When MoTe₂ (No. 160) is calculated with HSE06+D3, the volume of the conventional unit cell (hexagonal axes, 9 atoms) is 207.5 Å³.
We ran DFT-r2SCAN on Ba₂Cu₂GaF₁₂ (No. 2) and found that its volume of the conventional unit cell (17 atoms) is 223.6 Å³.
When NaAgIn2S4 (I-4) is calculated with DFT-HSE06, the volume of the conventional unit cell (16 atoms) is 413.0 Å³ and the volume per atom is 25.81 Å³.
We ran DFT-r2SCAN on OsIrB2 (Imm2) and found that its volume of the conventional unit cell is 83.92 Å³ and its number of atoms in the cell is 8.
When Cu₃AgCl₄ (No. 121) is calculated with PBEsol+D3, the volume of the conventional unit cell is 310.6 Å³ and the number of atoms in the cell is 16.
When Cs3Li3Bi2 (R-3m) is calculated with DFT (LDA), the volume of the conventional unit cell (hexagonal axes, 24 atoms) is 901.0 Å³.
When LaCu₃ (No. 62) is calculated with DFT-r2SCAN, the volume of the conventional unit cell is 280.8 Å³, the number of formula units Z is 4 and the volume per atom is 17.55 Å³.
When KCa₃GaAl₂Ge₃O₁₄ (No. 1) is calculated with r2SCAN+rVV10, the volume of the conventional unit cell is 321.8 Å³ and the number of atoms in the cell is 24.
When LiGa₄GeO₈ (No. 216) is calculated with DFT-r2SCAN, the volume of the conventional unit cell is 581.8 Å³ and the number of atoms in the cell is 56.
When BeZnSi₂Sb₃P (No. 1) is calculated with PET-OMat-S (machine-learned potential), the volume of the conventional unit cell is 193.3 Å³, the number of atoms in the cell is 8 and the volume per atom is 24.16 Å³.
We ran RPBE+D4 on Ga₃SeS₂ (No. 12) and found that its volume of the conventional unit cell is 514.3 Å³ and its number of formula units Z is 4.
When Nb₂CN (No. 123) is calculated with revPBE, the volume of the conventional unit cell (4 atoms) is 44.72 Å³.
When ordered Sc₀.₅In₀.₂₅Ga₀.₂₅N (No. 25) is calculated with PET-OMAD-S (machine-learned potential), the volume of the conventional unit cell is 88.98 Å³, the number of atoms in the cell is 8 and the volume per atom is 11.12 Å³.
When KAgBr2 (P4/mmm) is calculated with DFT-PBEsol, the volume of the conventional unit cell (Z = 1) is 111.9 Å³ and the volume per atom is 27.97 Å³.
We ran BEEF-vdW on Hf₂PdCu₂ (No. 139) and found that its volume of the conventional unit cell is 167.2 Å³, its number of formula units Z is 2 and its volume per atom is 16.72 Å³.
When Ba2SO (P-4m2) is calculated with AM05, the volume of the conventional unit cell is 131.6 Å³ and the number of formula units Z is 1.
When Ba₃ZnIr₂O₉ (No. 194) is calculated with DFT-r2SCAN, the volume of the conventional unit cell (30 atoms) is 409.2 Å³.
When Pr2O2Se (P-3m1) is calculated with DFT-PBEsol, the volume of the conventional unit cell is 91.79 Å³ and the number of atoms in the cell is 5.
When TiZrN2 (P-6m2) is calculated with MACE-MPA-0 (machine-learned potential), the volume of the conventional unit cell is 43.33 Å³, the number of formula units Z is 1 and the volume per atom is 10.83 Å³.
When BaSrHgSb₂ (No. 36) is calculated with DFT-HSE06, the volume of the conventional unit cell (Z = 4) is 708.5 Å³.
We ran DFT-PBEsol on Ba₂SnO₂S₂ (No. 11) and found that its volume of the conventional unit cell is 317.7 Å³ and its number of formula units Z is 2.
We ran rigid-ion Morse (force field) on Sr3CaO4 (Pm-3m) and found that its volume of the conventional unit cell (8 atoms) is 129.6 Å³ and its volume per atom is 16.19 Å³.
When FeF₂ (No. 136) is calculated with DFT-PBEsol, the volume of the conventional unit cell is 69.46 Å³, the number of atoms in the cell is 6 and the volume per atom is 11.58 Å³.
When Cs2TeI6 (Fm-3m) is calculated with DFT-PBE, the volume of the conventional unit cell is 1760 Å³ and the number of atoms in the cell is 36.